Simulation summary

- K3BaSbTe (Pmma): r²SCAN+rVV10 density ρ 3.72 g/cc, E_compound − E_competing phases 14 meV per atom, atomization energy per atom 2.82 eV/atom
- VNbI6 (P-31m, trigonal): r²SCAN+rVV10 density ρ 5.25 g/cc, E_compound − E_competing phases 2 meV per atom, atomization energy per atom 3.23 eV/atom
- CeNiGa2 (Cmcm): r2SCAN density ρ 7.56 g/cc, E_compound − E_competing phases 33 meV per atom, atomization energy per atom 4.19 eV/atom, total density of states (TDOS) at EF 0.77 per eV per atom
- CaLu2O4 (R3m): r2SCAN density ρ 7.88 g/cc, E_compound − E_competing phases 166 meV per atom, atomization energy per atom 6.67 eV/atom [experiment: CaLu2O4 (CaFe2O4 type, Pnma): density 8.09 g/cm³ (single crystal, X-ray diffraction)]
- PdTe5 (P4/mmm): PBEsol density ρ 7.41 g/cc, total density of states (TDOS) at EF 0.64 per eV per atom
- CdBaO2 (Pnma, orthorhombic): r2SCAN density ρ 6.91 g/cc, E_compound − E_competing phases -22 meV per atom, atomization energy per atom 4.25 eV/atom
- ULiSiO5 (Aem2, orthorhombic): r2SCAN density ρ 5.64 g/cc, E_compound − E_competing phases 60 meV per atom, atomization energy per atom 6.31 eV/atom
- Cd2AgLuTe4 (I-42m, tetragonal): r²SCAN+rVV10 density ρ 6.02 g/cc, E_compound − E_competing phases 120 meV per atom, atomization energy per atom 3.17 eV/atom
- CdZr5 (P-62m, hexagonal): r2SCAN density ρ 6.89 g/cc, E_compound − E_competing phases 67 meV per atom, atomization energy per atom 4.92 eV/atom, total density of states (TDOS) at EF 0.61 per eV per atom
- CoTl2Cl4 (Pnma, orthorhombic): r²SCAN+U+rVV10 density ρ 5.16 g/cc, E_compound − E_competing phases 21 meV per atom
- Se (R-3, rhombohedral): r²SCAN+rVV10 density ρ 4.82 g/cc, E_compound − E_competing phases 25 meV per atom, atomization energy per atom 2.68 eV/atom [experiment: density 4.71 g/cm³ (rhombohedral Se6); Se (P3121): cohesive energy 237 kJ/mol (0 K)]
- Na2CoGeO4 (Pc): PBE density ρ 3.63 g/cc, E_compound − E_competing phases 64 meV per atom, atomization energy per atom 4.42 eV/atom
- TlCs2PBr6 (Fm-3m, cubic): r2SCAN density ρ 4.45 g/cc, E_compound − E_competing phases 26 meV per atom, atomization energy per atom 2.64 eV/atom
- cubic Ti2CuS4: r2SCAN density ρ 3.83 g/cc, E_compound − E_competing phases -35 meV per atom, atomization energy per atom 4.93 eV/atom, total density of states (TDOS) at EF 0.48 per eV per atom
- BaCu5Sb3 (Cmcm): r2SCAN density ρ 7.46 g/cc, E_compound − E_competing phases 48 meV per atom, atomization energy per atom 3.50 eV/atom, total density of states (TDOS) at EF 0.34 per eV per atom
- InGe3Te (P-3m1, trigonal): r²SCAN+rVV10 density ρ 5.54 g/cc, E_compound − E_competing phases 34 meV per atom, atomization energy per atom 3.61 eV/atom
- rhombohedral Sb2Se3 (R-3m, rhombohedral): r2SCAN density ρ 5.63 g/cc, E_compound − E_competing phases 25 meV per atom, atomization energy per atom 2.80 eV/atom [experiment: Sb2Se3 (Pnma): cohesive energy 2.82 eV per atom (heats of formation); Sb2Se3 (antimonselite, Pnma): density 5.88 g/cm³]
- Ir3CeB (Pm-3m, cubic): PBE density ρ 15.57 g/cc, E_compound − E_competing phases 116 meV per atom, atomization energy per atom 7.08 eV/atom, total density of states (TDOS) at EF 0.94 per eV per atom
- Li2PtSn (F-43m): PBE density ρ 8.47 g/cc, E_compound − E_competing phases -107 meV per atom, atomization energy per atom 3.63 eV/atom, total density of states (TDOS) at EF 0.34 per eV per atom
- Li2NaPH2 (Pmc21, orthorhombic): r²SCAN+rVV10 density ρ 1.50 g/cc, atomization energy per atom 2.56 eV/atom
- Mn3K2F12 (R-3m, rhombohedral): r²SCAN+U density ρ 3.23 g/cc, E_compound − E_competing phases 27 meV per atom
- AgIO3 (P212121, orthorhombic): PBEsol density ρ 6.21 g/cc [experiment: AgIO3 (orthorhombic, Pca21): density 5.89 g/cm³]
- InAcLa (P63/mmc, hexagonal): r2SCAN density ρ 7.58 g/cc, E_compound − E_competing phases 29 meV per atom, atomization energy per atom 3.72 eV/atom, total density of states (TDOS) at EF 1.26 per eV per atom
- LiSbSe2 (Pnnm, orthorhombic): r²SCAN+rVV10 density ρ 5.16 g/cc, E_compound − E_competing phases 47 meV per atom, atomization energy per atom 3.13 eV/atom, total density of states (TDOS) at EF 0.09 per eV per atom
- CaNH (Pnma): r2SCAN density ρ 2.70 g/cc, E_compound − E_competing phases -128 meV per atom, atomization energy per atom 4.00 eV/atom
- Fe2LiF6 (C2, monoclinic): r²SCAN+U density ρ 3.77 g/cc, E_compound − E_competing phases 45 meV per atom
- AlNi2KO6 (P-31m, trigonal): PBEsol density ρ 3.58 g/cc
- LuMn2SiC (Cmcm): r2SCAN density ρ 8.02 g/cc, E_compound − E_competing phases -28 meV per atom, atomization energy per atom 5.11 eV/atom, total density of states (TDOS) at EF 0.40 per eV per atom
- NbCr2O6 (P42/mnm, tetragonal): r²SCAN+U density ρ 5.21 g/cc, E_compound − E_competing phases 23 meV per atom, total density of states (TDOS) at EF 0.21 per eV per atom
- Tl3GaCl6 (P21/c): PBE density ρ 4.80 g/cc, E_compound − E_competing phases 57 meV per atom, atomization energy per atom 2.81 eV/atom
- WK2Br6 (I4/m, tetragonal): r²SCAN+U density ρ 4.25 g/cc, E_compound − E_competing phases -70 meV per atom
- MnScH4 (P4/mmm, tetragonal), nonmagnetic calculation: r2SCAN density ρ 4.22 g/cc, atomization energy per atom 3.02 eV/atom, total density of states (TDOS) at EF 0.29 per eV per atom